formula & symmetry & system & method & remark & result \\
\hline
Ga6 Ni3 Y2 & P6̄2m & - & r²SCAN & - & electrons per atom (filled shells, Ga 4p) 2.2; band centre from the Fermi level (filled shells, Ga 4p) -3.27 eV \\
Ga3 Ru1 Sr1 & C2/m & - & r²SCAN & - & bulk modulus 86 GPa \\
SmCuS2 & P21/c & (001) surface, ending in half a plane of S over Cu & r²SCAN & 4f levels left out & tensile surface stress averaged over directions -0.5 N/m \\
Al3 H12 La1 & R3̄m & - & r²SCAN shifted to the HSE06 gap & - & refractive index at long wavelengths 1.82; electronic permittivity 3.31; refractive index at 589 nm 1.87; birefringence at long wavelengths 0.019; birefringence at 589 nm 0.021; Abbe number 26 \\
Al1 O6 Y3 & R3̄ & electron carriers & r²SCAN with spin–orbit coupling & - & Seebeck coefficient at 600 K (doping 1e+18 per cm³) -765 μV/K; Seebeck coefficient at 600 K (doping 1e+19 per cm³) -567 μV/K; Seebeck coefficient at 600 K (doping 1e+20 per cm³) -369 μV/K; Seebeck coefficient at 600 K (doping 1e+21 per cm³) -175 μV/K \\
Ga5 Ru6 Zr1 & Cmmm & - & r²SCAN & - & mean Bader charge (Zr) 1.62 e; mean Bader charge (Ru) -0.64 e; mean Bader charge (Ga) 0.45 e \\
SrCuZn3 & Cmcm & - & r²SCAN & - & bulk modulus 59 GPa \\
Cs2K2BeBi2 & R3m & - & PBEsol & - & hole mass (harmonic mean over directions) 1.617 m_e; shear modulus (Hill average) 4.41 GPa; Young's modulus (Hill average) 11.68 GPa; highest zone-centre vibration of the computed cell 649.0 cm⁻¹; energy of mixing from Cs4BeBi2 and K4BeBi2 in the R-3m structure 14.5 meV/atom; Poisson's ratio (Hill average) 0.324 \\